GFN1-xTB (tight binding) predicts that tetragonal intermetallic RhCu7 (P4/mmm, #123) has a lowest optical phonon at the zone centre (negative if imaginary) of 73.85 cm⁻¹.
PET-OMat-S (machine-learned potential) predicts that Nb3W (Pm-3n) (+1.12% shear strain between [001] and [110]) has a lowest optical phonon at the zone centre (negative if imaginary) of 104.4 cm⁻¹.
PBEsol predicts that orthorhombic Ca2Pd4SiGeSb2 (Amm2, #38) (on the lattice of Ca2Pd4SiGeAs2) has a lowest optical phonon at the zone centre (negative if imaginary) of 44.02 cm⁻¹.
SevenNet-0 (machine-learned potential) gives trigonal TaNb2Si2C5 (P3m1, #156) a lowest optical phonon at the zone centre (negative if imaginary) of 49.12 cm⁻¹.
PBEsol gives La3LuO6 (P3m1) a lowest optical phonon at the zone centre (negative if imaginary) of 59.09 cm⁻¹.
PBEsol gives tetragonal lanthanum platinum silicide LaPtSi (I41md, #109) (-1% biaxial strain in the (001) plane) a lowest optical phonon at the zone centre (negative if imaginary) of 71.01 cm⁻¹.
r²SCAN predicts that rhombohedral In3Al2PAs4 (R3m, #160) has a lowest optical phonon at the zone centre (negative if imaginary) of 36.06 cm⁻¹, a mean lattice thermal conductivity at 300 K of 20.75 W/(m K), a lattice thermal conductivity across the c axis at 300 K of 24.23 W/(m K) and a mean lattice thermal conductivity at 300 K with a single isotope of each element of 20.78 W/(m K).
rVV10 predicts that triclinic PtGe3S4Se2Te2 (P1, #1) has a lowest optical phonon at the zone centre (negative if imaginary) of 57.07 cm⁻¹.
r²SCAN predicts that orthorhombic intermetallic CrRh2 (Pnma, #62) has a lowest optical phonon at the zone centre (negative if imaginary) of 109.1 cm⁻¹.
r²SCAN predicts that triclinic MnIn2S2Se2 (P1, #1) has a lowest optical phonon at the zone centre (negative if imaginary) of 70.66 cm⁻¹.
PET-MAD-S 1.6 (machine-learned potential) predicts that trigonal strontium cadmium copper arsenide SrCdCu2As2 (P-3m1, #164) has a lowest optical phonon at the zone centre (negative if imaginary) of 60.28 cm⁻¹.
HSE06 predicts that Ta2WO8 (Cm) (+1.5% biaxial strain in the (001) plane) has a lowest optical phonon at the zone centre (negative if imaginary) of -300.8 cm⁻¹.
PBEsol predicts that orthorhombic barium copper hafnium selenide BaCu2HfSe4 (I222, #23) has a lowest optical phonon at the zone centre (negative if imaginary) of -33.70 cm⁻¹.
r²SCAN predicts that ScTiZr6Cu4 (I4mm) (-2.4% biaxial strain in the (001) plane) has a lowest optical phonon at the zone centre (negative if imaginary) of 72.69 cm⁻¹.
r2SCAN+D3(BJ) gives rhombohedral InSbTe3 (R3m, #160) (+3% shear strain between [1-100] and [0001]) a lowest optical phonon at the zone centre (negative if imaginary) of 31.48 cm⁻¹.
MACE-MPA-0 (machine-learned potential) gives tetragonal barium lutetium oxide Ba3Lu2O7 (I4/mmm, #139) a lowest optical phonon at the zone centre (negative if imaginary) of 46.15 cm⁻¹.
r²SCAN gives rhombohedral mercury zinc selenide Hg3ZnSe4 (R3m, #160) a lowest optical phonon at the zone centre (negative if imaginary) of 17.22 cm⁻¹.
PET-OMat-S (machine-learned potential) gives tetragonal intermetallic Sc2AuIn (P4/mmm, #123) (at 2 GPa) a lowest optical phonon at the zone centre (negative if imaginary) of 71.01 cm⁻¹.
r²SCAN gives Ba4Ag (Pm-3m) a lowest optical phonon at the zone centre (negative if imaginary) of 33.79 cm⁻¹.
optB88-vdW predicts that tetragonal intermetallic MoIr (P4/mmm, #123) has a lowest optical phonon at the zone centre (negative if imaginary) of 128.6 cm⁻¹.
MACE-MPA-0+D3(BJ) (machine-learned potential) gives hexagonal YHBrI (P63mc, #186) (at 3 GPa) a lowest optical phonon at the zone centre (negative if imaginary) of 26.53 cm⁻¹.
r²SCAN gives Ga3BP4 (R3m) (+2% uniaxial strain along [0001]) a lowest optical phonon at the zone centre (negative if imaginary) of 74.64 cm⁻¹.
r2SCAN+D3(BJ) gives monoclinic potassium rubidium thallium oxide KRbTl2O2 (Cm, #8) (-2.4% biaxial strain in the (010) plane) a lowest optical phonon at the zone centre (negative if imaginary) of 54.78 cm⁻¹, a mean electronic relative permittivity of 4.703 and a long-wavelength refractive index (mean over directions) of 2.169.
vdW-DF2 gives rhombohedral GaIn4As3P2 (R3m, #160) a lowest optical phonon at the zone centre (negative if imaginary) of 30.40 cm⁻¹.